Computed values

HfZr2 (P6/mmm), (20-21)-oriented surface by DFT-r2SCAN -> E_surf 1.95 J m-2
NaPbMnBr5 (C2/c) by r²SCAN+U+rVV10 -> Br 4p-band center vs. VBM (occupied states) -1.86 eV
YWN3 (Pm), S replacing N (site 2 of 3), substituted fraction x = 1/21 by N12 -> calculated largest spacing between adjacent energy levels near the Fermi level 0.531 eV, calculated E_gap (HOMO-LUMO) 0.000 eV
Pd5Ge (C2/m) by DFT-HSE06 (remark: doubtful: it includes the strain energy of another functional's geometry) -> ΔEf -0.45 eV/atom
Tl5Ag4Te4 (I4/m) by r²SCAN+rVV10 -> shear modulus μ 12 GPa, Young modulus 31 GPa
Tc5Co2 (R-3m) by DFT-r2SCAN -> largest local moment 2.00 μB, μ_0M_s 0.66 T, absolute spin polarisation at the Fermi level 4 %, lowest energy among non-FM spin configurations, referenced to FM 10 meV per magnetic atom
MgGe2 (R-3m) by DFT-r2SCAN (remark: metallic, and in good metals electrons carry most of the heat) -> carrier thermal conductivity LσT at 300 K calculated with PBEsol 20 W/m-K, ratio of bulk modulus to shear modulus 1.85, longitudinal wave velocity 4.74 km/s, speed of sound (transverse waves) 2.66 km/s, vm 2.96 km/s, characteristic Debye temperature Θ 321 K, theoretical minimum κL 0.74 W/m-K
Cu2P7 (C2/m) by r²SCAN+SOC (remark: The undoped crystal's own electrons and holes change the coefficient by 10 μV/K or more up to 10¹⁸ per cm³ at 900 K, and the second set's often at heavier doping and lower temperature too. Those values hang on the gap, and on giving electrons and holes the same relaxation time. r2SCAN usually makes a gap too narrow) -> intrinsic conductivity per unit relaxation time (σ/τ) at T = 600 K 0.0020 ×10¹⁸ per Ω m s, intrinsic conductivity per unit relaxation time (σ/τ) at T = 900 K 0.048 ×10¹⁸ per Ω m s
Li3PbF7 (Cm) by DFT-r2SCAN -> Pb 6s PDOS per atom integrated over occupied states 0.8, Pb 6s-band center vs. VBM (occupied states) -6.21 eV, Pb 6p PDOS per atom integrated over occupied states 0.7, Pb 6p-band center vs. VBM (occupied states) -3.09 eV, F 2p PDOS per atom integrated over occupied states 5.6, F 2p-band center vs. VBM (occupied states) -1.56 eV
K3OI (Pm-3m), self-trapped hole (STH) by r²SCAN+rVV10 -> trapping energy E_trap 0.29 eV, level energy relative to the VBM (E − E_VBM) 0.90 eV, distortion energy E_dist 0.61 eV
chalcopyrite BeSnP2 by DFT-HSE06 -> electron complexity factor (HSE06) 3.9, smallest principal electron effective mass (HSE06) 0.24 m0, me* (HSE06, heaviest direction) 2.44 m0, HSE06 minimum direct CB1–CB2 splitting near the CBM 0.12 eV, assured Fermi surface complexity factor for electrons from HSE06 3.9, assured conduction-band density of states effective mass at the HSE06 level 0.87 m0
Li2InGaO4 (I-4), at 3 GPa by PET-OMat-S+D3(BJ) (machine-learned potential) -> lowest zone-center optical phonon frequency (negative if imaginary) 148.6 cm⁻¹
Ag2Ta4O11 (R-3c) by DFT-r2SCAN -> elastic stiffness C11 240 GPa, elastic stiffness C12 208 GPa, elastic stiffness C13 111 GPa, elastic stiffness C33 339 GPa, elastic stiffness C44 82.2 GPa, elastic stiffness C14 -7.1 GPa
La8Ge10Si8O13 (P-3m1), (0001)-oriented surface by DFT-r2SCAN -> E_surf 0.81 J m-2
Mn9Fe4O24 (Cm) by r²SCAN+U -> average electron effective mass 2.90 m0
LaIr2B2N (I4/mmm) by DFT-r2SCAN -> B0 240 GPa
Sr4Ta2O9 (P63/m), La on Sr's site, site 2b at 0 0 0 by r²SCAN with HSE06 band edges (remark: further charges may be stable) -> emission linewidth at 300 K for hole capture by the 0 charge state 0.71 eV
Sc2Hf3N4 (P-3m1), Bi replacing Hf (3-fold site), substituted fraction x = 1/12 by DFT-HSE06 -> energy of substitution 2.96 eV
Mg14CoAlO16 (P4/mmm) by r²SCAN+U -> magnetic moment 0.00 Bohr magnetons per atom
Rb5CuO2(CO3) (Pmm2) by DFT-HSE06 -> calculated energy band gap 2.19 eV
CoNbO4 (C2/m), N on O's site, site 4i at 0.26 0 0.64 by r²SCAN with HSE06 band edges -> E(+/0) - E_VBM 1.36 eV, donor ionization energy (+/0) 2.01 eV, acceptor ionization energy (0/-) 2.24 eV, E_CBM - E(0/-) 1.13 eV
ordered LiIn0.5Ga0.5Se2 (I-4), at 6 GPa by DFT-HSE06 -> volume per atom 21.9 Å³/atom
Ca9O2F14 (P-3) by DFT-r2SCAN -> wavenumber ν̃ of the most intense IR line 489 cm⁻¹, intensity of the strongest infrared line 1026 km/mol, total IR intensity 8038 km/mol, largest ωLO among the polar modes 569 cm⁻¹
CuOF2 (C2/m) by r²SCAN+rVV10 -> average electron effective mass 8.10 m0